Calculated properties

At the DFT (r2SCAN) level, Nb2MoMn (space group Pmma, no. 51) shows a conventional cell volume (Z = 2) of 128.4 Å³ and a volume per atom of 16.05 Å³.
According to DFT (r2SCAN), Y3Tc2Si3 (space group Cmcm, no. 63) has a conventional cell volume (32 atoms) of 629.1 Å³.
According to BEEF-vdW, Pd4Pt2Ge3 (space group Amm2) has a conventional cell volume (18 atoms) of 286.1 Å³.
According to r2SCAN+rVV10, Ta7Te4Se9 (space group P1) has a conventional cell volume (Z = 2) of 909.6 Å³ and a volume per atom of 22.74 Å³.
According to PET-OMat-S (machine-learned potential), PbGe7 (space group R3) has a conventional cell volume (hexagonal axes, 24 atoms) of 570.8 Å³.
At the PBE+D3(BJ) level, Zn5Se4Te (space group I-4m2, no. 119) shows a conventional cell volume of 479.6 Å³ and a number of formula units Z of 2.
According to r2SCAN+SOC, Cu2In3 (space group P-3m1) has a conventional cell volume (5 atoms) of 96.01 Å³ and a volume per atom of 19.20 Å³.
At the DFT (r2SCAN) level, Ce2HfTaN5 (space group Cmc21, no. 36) shows a conventional cell volume of 497.5 Å³, a number of formula units Z of 4 and a volume per atom of 13.82 Å³.
According to DFT (r2SCAN), TlV3O6(SeO3)2 (space group P63, no. 173) has a conventional cell volume (Z = 2) of 506.2 Å³ and a volume per atom of 14.06 Å³.
At the PET-OMat-S (machine-learned potential) level, lead iron tantalate (Pb2FeTaO6) (space group I4/m, no. 87) (remark: not the ground state) shows a conventional cell volume of 260.3 Å³ and a number of atoms in the cell of 20.
According to MACE-MPA-0 (machine-learned potential), MnFe3B4 (space group Pm, no. 6) has a conventional cell volume (8 atoms) of 62.41 Å³.
According to MACE-MPA-0 (machine-learned potential), InAlP2 (space group P3m1, no. 156) has a conventional cell volume (12 atoms) of 283.0 Å³ and a volume per atom of 23.58 Å³.
According to r2SCAN+U+rVV10, KSr2TiCl8 (space group P2/m, no. 10) has a conventional cell volume (12 atoms) of 352.8 Å³.
According to r2SCAN+rVV10, Rb3Ho2YS6 (space group C2/m, no. 12) has a conventional cell volume of 640.8 Å³ and a number of atoms in the cell of 24.
At the MS-PBEl level, SrMnTeO6 (space group P312, no. 149) shows a conventional cell volume of 125.2 Å³ and a number of atoms in the cell of 9.
According to r2SCAN+U, Cs2MgFeO4 (space group I-4) has a conventional cell volume (Z = 2) of 290.9 Å³ and a volume per atom of 18.18 Å³.